| Compound | Symmetry | Functional | Result |
|---|---|---|---|
| InS | C2/m | r2SCAN+rVV10 | in-plane electron mass 0.29 m0; electron DOS effective mass 0.55 m0; effective density of states in the conduction band at 300 K 1e+19 per cm³; energy difference between the first and second conduction bands 1.86 eV; hole effective mass 0.41 m0; in-plane hole effective mass 0.42 m0 |
| YMg4Cu2 | Cmmm | r²SCAN | wavelength at the reflectance minimum 460 nm; reflectivity at the dip wavelength 64 % |